Calculated properties

According to r2SCAN with HSE06's shift, amorphous Si77N23 at 2.655 g/cm³ (remark: a learned potential made the glass; this method failed a lab check: refractive index) has a refractive index at 633 nm of 3.638. According to r2SCAN with HSE06's shift, a-In2O3–SnO2 (66.7 mol% In2O3, 33.3 mol% SnO2) (remark: a learned potential made the glass) has a refractive index at 633 nm of 2.142. At the r2SCAN with HSE06's shift level, a-(ZnO)0.568(In2O3)0.235(HfO2)0.198 (remark: a learned potential made the glass) shows a refractive index at 633 nm of 2.086. At the r2SCAN with HSE06's shift level, a-Si56N44 (density 2.384 g/cm³) (remark: a learned potential made the glass; this method failed a lab check: refractive index) shows a refractive index at 633 nm of 2.691.